{"formula": "monoclinic Ba2CuMo2F14", "sg": "C2/c", "xc": "r2SCAN+U", "electron effective mass along the b axis [mₑ]": 21}
{"formula": "Sr2IBrF2", "sg": "P4mm", "xc": "r2SCAN+rVV10", "electron effective mass in the ab plane [mₑ]": 0.42, "me* along c [mₑ]": 1.0}